DFT results

| Crystal | Symmetry | Case | Functional | Calculated direct gap Eg,dir [eV] |
|---|---|---|---|---|
| Ba2RhVO6 | Fm-3m | on the lattice of Ba2RhNbO6 | DFT (r2SCAN) | 0.448 |
| monoclinic K2TeBr4I2 | C2/m | - | hybrid DFT (HSE06) | 2.778 |
| orthorhombic LaTiNO2 | I212121 | - | TM | 1.439 |
| tetragonal ScAlN2 | I41/amd | biaxially strained by +1.5% in the (001) plane | PBE0 | 2.820 |